Simulation summary

Q: What does r²SCAN give for tetragonal PtNiY2C in P4/mmm, No. 123?
A: The Y-site Vzz is -14.2 ×10²¹ V/m², the electric field gradient asymmetry η at the yttrium nucleus is 0.09, the Ni-site Vzz is -5.86 ×10²¹ V/m², the electric field gradient asymmetry η at the nickel nucleus is 0.00, the Ni NQCC (absolute value) is 23.0 MHz and the highest Ni NQR frequency is 11.5 MHz.

Task: estimate the r²SCAN+rVV10 result for manganese at the vanadium position (site 1 of 3) in orthorhombic Rh4RuV3 in Amm2, No. 38 (1 out of 12).
Answer: spin polarization P close to the Fermi level 5.23 % and maximum site-projected spin moment 3.628 μ_B

Q: What does r²SCAN give for orthorhombic Pd5Ir in Cmmm, No. 65?
A: The magnon bandwidth is 358 meV.

Q: What does SevenNet-0 (machine-learned potential) give for orthorhombic NiY2P in Amm2, No. 38?
A: The lowest ω_opt(Γ) (< 0 if imaginary) is 109.9 cm⁻¹.

Task: estimate the r²SCAN+rVV10 result for chalcopyrite copper aluminium ditelluride.
Answer: centroid of the occupied Te 5p PDOS (E_VBM = 0) -3.36 eV

Q: What does r²SCAN with HSE06 band edges give for magnesium at the yttrium position in monoclinic Y2Ba2O5 in C2/m, No. 12 (defect formation energy minimized over growth conditions)?
A: The ΔHf (EF = E_VBM + Eg/2) is 0.66 eV.

Q: What does r²SCAN give for Ta2NbFe3 in P4/mmm?
A: The free-carrier plasma frequency is 5.09 eV, the square root of the mean-square Fermi velocity is 4.60 ×10⁵ m/s, the ρλ is 9.33 ×10⁻¹⁶ Ω m², the smallest intraband plasma frequency is 4.78 eV, the ħω_p (max) is 5.24 eV and the ρλ along the most favorable axis is 8.73 ×10⁻¹⁶ Ω m².

Task: estimate the r²SCAN result for tetragonal GaInPt5 in P4/mmm, No. 123.
Answer: 4s-projected electron count per Ga site in the occupied bands 1.2, DOS-weighted average of E − EF over occupied Ga 4s states -7.31 eV, 4p-projected electron count per Ga site in the occupied bands 2.3 and DOS-weighted average of E − EF over occupied Ga 4p states -3.79 eV

Task: estimate the r²SCAN result for tetragonal Al2PdZr in P4/mmm, No. 123.
Answer: unscreened free-electron (Drude) plasma energy 4.82 eV, lowest principal unscreened plasma frequency 4.74 eV, lowest-energy plasmon 17.45 eV, total solar absorptance of an opaque surface 42 %, luminous transmittance T_lum for a 10 nm thin film 26 % and spectral width of the hyperbolic regime 0.00 eV

Task: estimate the r²SCAN+U+rVV10 result for monoclinic MoO9HS2 in P2_1/c, No. 14.
Answer: 44 component of the elastic stiffness tensor in Voigt notation 64.1 GPa, 55 component of the elastic stiffness tensor in Voigt notation 25.4 GPa, 66 component of the elastic stiffness tensor in Voigt notation 22.6 GPa, 15 component of the elastic stiffness tensor in Voigt notation -3.1 GPa, 25 component of the elastic stiffness tensor in Voigt notation 7.3 GPa and 35 component of the elastic stiffness tensor in Voigt notation -7.2 GPa

Task: estimate the r²SCAN with HSE06 band edges result for nitrogen at the oxygen position in orthorhombic MgSeO4 (magnesium selenate) in Pnma, No. 62 (Wyckoff 4c, x = 0.12, y = 0.25, z = 0.79, at equilibrium with the competing phases the host would decompose into) (remark: further charges may be stable).
Answer: formation energy (charge 0, Fermi level at VBM) 5.40 eV and formation energy (charge -1, Fermi level at VBM) 8.12 eV

Q: What does r²SCAN give for interstitial F in In2Mo3O12 in Pbcn?
A: The binding energy of a single interstitial F atom is 0.67 eV, the relaxation volume Ω_rel of an interstitial fluorine atom is -27.4 Å³ and the net cell magnetic moment change ΔM for one added F atom is 1 μ_B.